crystal & space group & system & theory & computed band gap [eV] & observed \\
\hline
B2 TiRu & Pm-3m & -0.5% uniaxial strain along [111] & HSE06 & 0.00 & unstrained TiRu (B2, Pm-3m): band gap = 0 eV (a metal, no gap) \\
Ca2SbI & P3m1 & - & GW (G0W0 from PBE) & 2.70 & - \\
Na2SeO3 & P21/c & - & HSE06 & 5.69 & - \\
Cs2C2 & P-62m & - & HSE06 & 4.11 & - \\
GeSiO4 & Cmmm & +2% biaxial strain in the (001) plane, other dimensions held & GAM & 2.48 & - \\
(110) SnTa8 surface & I4/mmm & thickness t = 20.8 Å & HSE12s & 0.00 & - \\
(10-10) Al3PdMg3Ge2 surface & P-62m & thickness t = 17.5 Å & HSE06 & 0.00 & - \\
Sn4MnCd3Ag8Te12S4 & Pm & - & r²SCAN+rVV10 & 0.24 & - \\
ZnCo5Sc2Si2 & P4/mbm & - & r2SCAN & 0.00 & - \\
Rh4As4Te3S & Cm & cell parameters taken from Rh4As4Se3S & PBEsol & 0.00 & - \\
MnKCs2F6 & I4/mmm & - & GW (G0W0 from r²SCAN) & 4.95 & - \\
ScSbO4 & P2/c & - & DD-r²SCANH with spin-orbit coupling & 5.85 & - \\
Ru7Ti2 & Fmmm & uniaxial strain ε = +1% along [001] & r2SCAN & 0.00 & - \\
NH4PH2S2 & Cmme & - & HSE06 & 4.13 & - \\
Al3InP2As2 & R3m & at a pressure of 4 GPa & r2SCAN & 1.53 & - \\
InGa2PAs2 & P3m1 & (0001) in-plane biaxial strain of +1.5% & N12-SX & 1.00 & - \\